crystal & symmetry & theory & result \\
\hline
CsCl-type RuV & - & DFT (PBEsol) & volume of the conventional unit cell (Z = 1) 26.22 Å³ \\
LaPtSn2Si & I4mm & DFT (r2SCAN) & unit cell volume (10 atoms) 229.7 Å³ \\
F4PdTl2 & P4/mmm & r2SCAN+rVV10 & volume of the conventional unit cell 138.8 Å³; number of atoms in the cell 7; volume per atom 19.83 Å³ \\
Ga2O5Si & Pnma & DFT (r2SCAN) & unit-cell volume (Z = 4) 361.6 Å³ \\